Simulation summary

With r²SCAN+U, we obtain for Li2CoCl4 (P2/m) a lattice vibrational entropy at 50 K of 16.8 J/(mol K), a lattice vibrational entropy at 100 K of 63.7 J/(mol K), a lattice vibrational entropy at 200 K of 151.9 J/(mol K), a lattice vibrational entropy at 298 K of 214.9 J/(mol K), a lattice vibrational entropy at 600 K of 331.8 J/(mol K) and a lattice vibrational entropy at 1000 K of 420.0 J/(mol K).

Calculations on corundum vanadium sesquioxide (V2O3) (biaxially strained by +1% in the (11-20) plane) with PBEsol+DMFT yield an electronic heat capacity coefficient of 50.30 mJ/(mol K²).

Calculations on tetragonal ZnTa4Si (P4/mcc) with DFT (r2SCAN) yield a distance to the convex hull of 30 meV/atom, a cohesive energy Ec of 6.67 eV atom⁻¹, an electronic density of states at the Fermi level N(EF) of 0.56 per eV per atom, a bare Sommerfeld coefficient of 7.92 mJ/(mol K²), a ρ of 13.94 g/cc and a formation enthalpy with spin-orbit coupling of -0.348 eV atom⁻¹.

With r²SCAN+rVV10, we obtain for cubic cesium sodium indium chloride (Cs2NaInCl6) (Fm-3m) a constant-volume heat capacity (Cv, 50 K) of 116 J/(mol K), a constant-volume heat capacity (Cv, 100 K) of 185 J/(mol K), a constant-volume heat capacity (Cv, 200 K) of 228 J/(mol K), a constant-volume heat capacity (Cv, 298 K) of 239 J/(mol K), a constant-volume heat capacity (Cv, 600 K) of 247 J/(mol K) and a constant-volume heat capacity (Cv, 1000 K) of 248 J/(mol K).